Task: estimate the DFT (PBE) result for trigonal Sc3Ni4Sb3 in P3m1, #156.
Answer: cell volume V (Z = 1) 176.8 Å³

Task: estimate the MACE-MPA-0 (machine-learned potential) result for tetragonal lanthanum orthoniobate (LaNbO4) in I41/a, #88.
Answer: cell volume V (24 atoms) 348.6 Å³ and volume per atom 14.53 Å³